First-principles data

PW91 run on L21 MnNi₂In finished: net magnetic moment = 4.23 μB per formula unit
DFT (PBE) run on Hf₃Co₃GeSi₂ (P6̄2m) (remark: another spin order may be lower) finished: total magnetic moment per formula unit = 0.73 μB